Li4Sr4Ga3AlN8 in P1 | an estimate of Ce³⁺'s light (r2SCAN+U ΔSCF and a learned potential's force constants, scaled to measurement) | estimated E$_{em}$ (Ce³⁺, 5d→4f) 1.84 eV
pyrochlore yttrium pyrogermanate | an estimate of Ce³⁺'s light (r2SCAN+U ΔSCF and a learned potential's force constants, scaled to measurement) | estimated E$_{em}$ (Ce³⁺, 5d→4f) 2.81 eV
lanthanum copper oxyselenide (LaCuOSe) in No. 129 | an estimate of Ce³⁺'s light (r2SCAN+U ΔSCF and a learned potential's force constants, scaled to measurement) | estimated E$_{em}$ (Ce³⁺, 5d→4f) 2.54 eV